Simulation summary

* Y3C2Sb (P63/mmc): r2SCAN nearest neighbours (Y–C) 2.42 Å, nearest neighbours (Y–Sb) 3.34 Å